Computed values

Calculations on PbVH8 (space group Amm2) with PBE (remark: not the ground state) yield a net moment per formula unit of 2.86 μB.
Calculations on La2AgIn (space group Fm-3m) with r2SCAN (remark: the magnetic order is undecided) yield a net moment per formula unit of 0.33 μB.
With r2SCAN, we obtain for ZrMoF6 (space group Fm-3m) a net moment per formula unit of 2.0 μB.
Calculations on Sr2Pb2Al2O7 (space group P-3m1) with HSE06 yield a net moment per formula unit of 0.00 μB.
Calculations on MnPt9Cu2 (space group P4/mmm) with r2SCAN yield a net moment per formula unit of 0.00 μB.
Calculations on PdNi5 (space group P-62m) with HSE06 (remark: another spin order may be lower) yield a net moment per formula unit of 4.46 μB.
Calculations on Zn8MoP8Se7S16 (space group Cm) with r²SCAN+D4 yield a net moment per formula unit of 0.00 μB.
Calculations on Ba2Li2CoO2Se2 (space group I4/mmm) with mBEEF (remark: another spin order may be lower) yield a net moment per formula unit of 2.23 μB.
Calculations on TlAgHfTe3 (space group P21/m) with PBEsol yield a net moment per formula unit of 0.00 μB.
Calculations on Cs2AgPuCl6 (space group Fm-3m) with r²SCAN+U yield a net moment per formula unit of 5.0 μB.
With r2SCAN, we obtain for ScOs3Be2Al6 (space group P6/mmm) a net moment per formula unit of 0.00 μB.
With WC, we obtain for NbCoNiAl (space group F-43m) (remark: other calculations of this phase find no net moment) a net moment per formula unit of 0.68 μB.
With rev-vdW-DF2, we obtain for PdTeI (space group P42/mmc) a net moment per formula unit of 0.00 μB.
With r2SCAN, we obtain for La2TaNbO8 (space group Cm) a net moment per formula unit of 0.00 μB.
With r²SCAN+U, we obtain for TiSn2O4 (space group P42/mbc) a net moment per formula unit of 0.00 μB.
Calculations on La8Co2S (space group C2/m) with r2SCAN yield a net moment per formula unit of 0.00 μB.
With rev-vdW-DF2+SOC, we obtain for Co2Ni2GeSi (space group P4mm) a net moment per formula unit of 0.06 μB.
With r²SCAN+rVV10, we obtain for WB2S4 (space group P-3m1) a net moment per formula unit of 0.00 μB.
Calculations on NdGaTe2 (space group Cmcm) with r²SCAN+rVV10 (remark: 4f moments left out) yield a net moment per formula unit of 0.00 μB.
Calculations on PtFeO2 (space group R-3m) with TM (remark: other calculations of this phase find no net moment) yield a net moment per formula unit of 3.64 μB.
Calculations on lanthanum titanium oxynitride (LaTiO2N) (space group I212121) with r2SCAN yield a net moment per formula unit of 0.00 μB.
Calculations on Fe2S (space group Cmcm) with r²SCAN+rVV10 yield a net moment per formula unit of 5.81 μB.
With HSE06, we obtain for Pb2Cl3F (space group Cmmm) a net moment per formula unit of 0.00 μB.
With r²SCAN+rVV10, we obtain for lanthanum monofluoride (LaF) (space group P321) (remark: the magnetic order is undecided) a net moment per formula unit of 0.03 μB.
Calculations on CoNi2Cu2 (space group R3m) with PBE (remark: another spin order may be lower) yield a net moment per formula unit of 2.58 μB.
Calculations on CoNi5 (space group P2/m) with PBEsol+SOC (remark: another spin order may be lower) yield a net moment per formula unit of 4.70 μB.
With r2SCAN, we obtain for NaBiSiO5 (space group C2/c) a net moment per formula unit of 0.00 μB.
Calculations on LiCu2AsSe4 (space group I-4) with HSE06 yield a net moment per formula unit of 0.00 μB.
Calculations on Sc3FeGa5 (space group Amm2) with r2SCAN yield a net moment per formula unit of 1.75 μB.
Calculations on uranyl bromide (UO2Br2) (space group Pnma) with r2SCAN yield a net moment per formula unit of 0.00 μB.
With r2SCAN, we obtain for Y3BiO7 (space group Cmcm) a net moment per formula unit of 0.00 μB.
Calculations on Cr2SeBr3 (space group Cc) with r²SCAN+rVV10 yield a net moment per formula unit of 0.00 μB.